Computed values

tetragonal Fr5AgCl4 (I4/mmm) by r2SCAN+rVV10 -> main component V_zz of the EFG tensor at Ag 0.39 ×10²¹ V/m², η of the EFG at Ag 0.00
tetragonal Rb2PbCoO4 (I-4) by r2SCAN+U -> main component V_zz of the EFG tensor at Pb 10.1 ×10²¹ V/m², η of the EFG at Pb 0.00, main component V_zz of the EFG tensor at Co 6.10 ×10²¹ V/m², η of the EFG at Co 0.00, size of the Co NMR quadrupolar coupling C_Q 62.0 MHz, highest ν_NQR(Co) 13.3 MHz
rhombohedral NaAg(BF4)2 (R-3) by DFT-r2SCAN -> main component V_zz of the EFG tensor at Na -0.98 ×10²¹ V/m², η of the EFG at Na 0.00, size of the Na NMR quadrupolar coupling C_Q 2.48 MHz, highest ν_NQR(Na) 1.24 MHz, main component V_zz of the EFG tensor at Ag 1.04 ×10²¹ V/m², η of the EFG at Ag 0.00
cubic InCr4S8 (F-43m) by DFT-r2SCAN -> main component V_zz of the EFG tensor at In 0.00 ×10²¹ V/m², main component V_zz of the EFG tensor at Cr -0.54 ×10²¹ V/m², η of the EFG at Cr 0.00, size of the Cr NMR quadrupolar coupling C_Q 1.95 MHz, highest ν_NQR(Cr) 0.976 MHz
monoclinic Ta2CoAs (P2_1/m) by DFT-r2SCAN -> main component V_zz of the EFG tensor at Co -4.60 ×10²¹ V/m², η of the EFG at Co 0.41, size of the Co NMR quadrupolar coupling C_Q 46.7 MHz, highest ν_NQR(Co) 9.83 MHz, main component V_zz of the EFG tensor at As -0.80 ×10²¹ V/m², η of the EFG at As 0.94
monoclinic SbBrO2F6 (P2/c) by r2SCAN+rVV10 -> main component V_zz of the EFG tensor at Sb 1.28 ×10²¹ V/m², η of the EFG at Sb 0.64, size of the Sb NMR quadrupolar coupling C_Q 16.8 MHz, highest ν_NQR(Sb) 4.72 MHz, main component V_zz of the EFG tensor at Br -30.6 ×10²¹ V/m², η of the EFG at Br 0.42
Na3AgNp2Te6 (C2/m) by r2SCAN+rVV10 -> main component V_zz of the EFG tensor at Ag 0.95 ×10²¹ V/m², η of the EFG at Ag 0.19
tetragonal Ag2MgSnTe4 (I-4) by r2SCAN+rVV10 -> main component V_zz of the EFG tensor at Mg -0.07 ×10²¹ V/m², η of the EFG at Mg 0.00, size of the Mg NMR quadrupolar coupling C_Q 0.338 MHz, highest ν_NQR(Mg) 0.101 MHz, main component V_zz of the EFG tensor at Sn -0.27 ×10²¹ V/m², η of the EFG at Sn 0.00
orthorhombic GaPu3S6 (Cmc2_1) by DFT-r2SCAN -> main component V_zz of the EFG tensor at Ga -1.87 ×10²¹ V/m², η of the EFG at Ga 0.19, size of the Ga NMR quadrupolar coupling C_Q 7.72 MHz, highest ν_NQR(Ga) 3.88 MHz
EuGe(BO3)2 (R-3) by DFT-r2SCAN -> main component V_zz of the EFG tensor at O 8.63 ×10²¹ V/m², η of the EFG at O 0.87, size of the O NMR quadrupolar coupling C_Q 5.34 MHz, highest ν_NQR(O) 1.44 MHz
LaRhGa2Si (Imm2) by DFT-r2SCAN -> main component V_zz of the EFG tensor at Si -2.95 ×10²¹ V/m², η of the EFG at Si 0.26
orthorhombic Ag3Zn2Ga (Cmcm) by DFT-r2SCAN -> main component V_zz of the EFG tensor at Zn -3.21 ×10²¹ V/m², η of the EFG at Zn 0.83, size of the Zn NMR quadrupolar coupling C_Q 9.47 MHz, highest ν_NQR(Zn) 2.58 MHz, main component V_zz of the EFG tensor at Ga -1.60 ×10²¹ V/m², η of the EFG at Ga 0.70
C13H20BNO2 (P-1) by r2SCAN+rVV10 -> main component V_zz of the EFG tensor at B -1.75 ×10²¹ V/m², η of the EFG at B 0.14, size of the B NMR quadrupolar coupling C_Q 1.72 MHz, highest ν_NQR(B) 0.861 MHz, main component V_zz of the EFG tensor at N -5.11 ×10²¹ V/m², η of the EFG at N 0.53
cubic Sr2YRuO6 (strontium yttrium ruthenate) (Fm-3m) by DFT-r2SCAN -> main component V_zz of the EFG tensor at Ru -0.179 ×10²¹ V/m², η of the EFG at Ru 0.00, size of the Ru NMR quadrupolar coupling C_Q 1.99 MHz, highest ν_NQR(Ru) 0.598 MHz, main component V_zz of the EFG tensor at O 4.09 ×10²¹ V/m², η of the EFG at O 0.06
hexagonal Zr3RhPtAuZn3 (P-6) by DFT-r2SCAN -> main component V_zz of the EFG tensor at Zn 2.74 ×10²¹ V/m², η of the EFG at Zn 0.80, size of the Zn NMR quadrupolar coupling C_Q 8.08 MHz, highest ν_NQR(Zn) 2.21 MHz
orthorhombic La4NiRh2 (Fdd2) by DFT-r2SCAN -> main component V_zz of the EFG tensor at Ni -2.59 ×10²¹ V/m², η of the EFG at Ni 0.69, size of the Ni NMR quadrupolar coupling C_Q 10.1 MHz, highest ν_NQR(Ni) 5.46 MHz, main component V_zz of the EFG tensor at Rh -5.63 ×10²¹ V/m², η of the EFG at Rh 0.50
trigonal TlAgSnBr6 (P-31c) by r2SCAN+rVV10 -> main component V_zz of the EFG tensor at Br 36.4 ×10²¹ V/m², η of the EFG at Br 0.42, size of the Br NMR quadrupolar coupling C_Q 272 MHz, highest ν_NQR(Br) 140 MHz
hexagonal Ca4Rh2CuZn (P-6m2) by r2SCAN+rVV10 -> main component V_zz of the EFG tensor at Cu 1.71 ×10²¹ V/m², η of the EFG at Cu 0.00, size of the Cu NMR quadrupolar coupling C_Q 9.08 MHz, highest ν_NQR(Cu) 4.54 MHz, main component V_zz of the EFG tensor at Zn 7.69 ×10²¹ V/m², η of the EFG at Zn 0.00
tetragonal BaCaZn (I4mm) by DFT-r2SCAN -> main component V_zz of the EFG tensor at Ba -6.60 ×10²¹ V/m², η of the EFG at Ba 0.00, size of the Ba NMR quadrupolar coupling C_Q 37.6 MHz, highest ν_NQR(Ba) 18.8 MHz
monoclinic C4H12O3P2 (C2/c) by r2SCAN+rVV10 -> main component V_zz of the EFG tensor at P 9.21 ×10²¹ V/m², η of the EFG at P 0.06
monoclinic CsScP2S7 (C2) by r2SCAN+rVV10 -> main component V_zz of the EFG tensor at Cs 5.89 ×10²¹ V/m², η of the EFG at Cs 0.55, size of the Cs NMR quadrupolar coupling C_Q 0.488 MHz, highest ν_NQR(Cs) 0.101 MHz, main component V_zz of the EFG tensor at Sc -0.95 ×10²¹ V/m², η of the EFG at Sc 0.66
SbKr3F11 (P-1) by r2SCAN+rVV10 -> main component V_zz of the EFG tensor at Sb -1.45 ×10²¹ V/m², η of the EFG at Sb 0.46, size of the Sb NMR quadrupolar coupling C_Q 19.0 MHz, highest ν_NQR(Sb) 5.49 MHz
hexagonal Sr2LaCu6 (P6/mmm) by DFT-r2SCAN -> main component V_zz of the EFG tensor at Sr -1.38 ×10²¹ V/m², η of the EFG at Sr 0.00, size of the Sr NMR quadrupolar coupling C_Q 10.1 MHz, highest ν_NQR(Sr) 1.69 MHz, main component V_zz of the EFG tensor at La -8.23 ×10²¹ V/m², η of the EFG at La 0.00
tetragonal LaZn2Ga2 (P4/nmm) by DFT-r2SCAN -> main component V_zz of the EFG tensor at La 5.71 ×10²¹ V/m², η of the EFG at La 0.00, size of the La NMR quadrupolar coupling C_Q 28.5 MHz, highest ν_NQR(La) 6.10 MHz
monoclinic Mg2Pd2Zn3 (C2/m) by DFT-r2SCAN -> main component V_zz of the EFG tensor at Mg 0.50 ×10²¹ V/m², η of the EFG at Mg 0.27, size of the Mg NMR quadrupolar coupling C_Q 2.39 MHz, highest ν_NQR(Mg) 0.706 MHz, main component V_zz of the EFG tensor at Pd -3.64 ×10²¹ V/m², η of the EFG at Pd 0.11
cubic Rb2LiEuBr6 (Fm-3m) by r2SCAN+rVV10 -> main component V_zz of the EFG tensor at Rb -0.198 ×10²¹ V/m², η of the EFG at Rb 0.00, size of the Rb NMR quadrupolar coupling C_Q 0.638 MHz, highest ν_NQR(Rb) 0.319 MHz, main component V_zz of the EFG tensor at Li 0.00 ×10²¹ V/m², main component V_zz of the EFG tensor at Br 9.05 ×10²¹ V/m²
C11H11NO6 (P-1) by r2SCAN+rVV10 -> main component V_zz of the EFG tensor at N -4.59 ×10²¹ V/m², η of the EFG at N 0.23, size of the N NMR quadrupolar coupling C_Q 2.27 MHz, highest ν_NQR(N) 1.83 MHz
La3Ni2Pd2Si4 (Immm) by DFT-r2SCAN -> main component V_zz of the EFG tensor at Ni 4.76 ×10²¹ V/m², η of the EFG at Ni 0.72, size of the Ni NMR quadrupolar coupling C_Q 18.7 MHz, highest ν_NQR(Ni) 10.1 MHz, main component V_zz of the EFG tensor at Pd 2.60 ×10²¹ V/m², η of the EFG at Pd 0.44
orthorhombic Cs6SCl2 (Pnnm) by r2SCAN+rVV10 -> main component V_zz of the EFG tensor at S -0.91 ×10²¹ V/m², η of the EFG at S 0.70, size of the S NMR quadrupolar coupling C_Q 1.53 MHz, highest ν_NQR(S) 0.826 MHz, main component V_zz of the EFG tensor at Cl 0.21 ×10²¹ V/m², η of the EFG at Cl 0.33
tetragonal InSnBi2 (P4/mmm) by r2SCAN+rVV10 -> main component V_zz of the EFG tensor at In -0.21 ×10²¹ V/m², η of the EFG at In 0.00, size of the In NMR quadrupolar coupling C_Q 4.01 MHz, highest ν_NQR(In) 0.668 MHz, main component V_zz of the EFG tensor at Sn -1.10 ×10²¹ V/m², η of the EFG at Sn 0.00
monoclinic Ba4LuPt3O12 (C2/m) by DFT-r2SCAN -> main component V_zz of the EFG tensor at Lu -2.95 ×10²¹ V/m², η of the EFG at Lu 0.20, size of the Lu NMR quadrupolar coupling C_Q 249 MHz, highest ν_NQR(Lu) 53.2 MHz
monoclinic CuAsTe (C2/m) by DFT-r2SCAN -> main component V_zz of the EFG tensor at Cu 4.13 ×10²¹ V/m², η of the EFG at Cu 0.02, size of the Cu NMR quadrupolar coupling C_Q 22.0 MHz, highest ν_NQR(Cu) 11.0 MHz, main component V_zz of the EFG tensor at As 10.4 ×10²¹ V/m², η of the EFG at As 0.17